{"formula": "monoclinic Na2DyCl5", "sg": "P21/c", "case": "temperature: 800", "xc": "PET-OMat corrected by r²SCAN+rVV10, by classical dynamics", "mean CLTE, 300 K to 800 K (MD, DFT-corrected potential) [ppm/K]": 55.9}